First-principles data

CrBe2 [P63/mmc] was studied in DFT (r2SCAN), where its vibrational entropy (50 K) equals 0.6 J/(mol K), its vibrational entropy (100 K) equals 4.8 J/(mol K), its vibrational entropy (200 K) equals 21.0 J/(mol K), its vibrational entropy (298 K) equals 38.4 J/(mol K), its vibrational entropy (600 K) equals 80.7 J/(mol K) and its vibrational entropy (1000 K) equals 116.7 J/(mol K).

Within r2SCAN+rVV10, tetragonal Mg2HgZn2Se5 [I-4m2, tetragonal] is found to have a vibrational entropy (50 K) of 63 J/(mol K), a vibrational entropy (100 K) of 149 J/(mol K), a vibrational entropy (200 K) of 283 J/(mol K), a vibrational entropy (298 K) of 374 J/(mol K), a vibrational entropy (600 K) of 543 J/(mol K) and a vibrational entropy (1000 K) of 669 J/(mol K).